Simulation summary

crystal & space group & functional & least pitch of two waveguides at 633 nm [nm] \\
\hline
Ta12MoO33 & #5 & MPB, on r²SCAN with the gap of HSE06 & 988 \\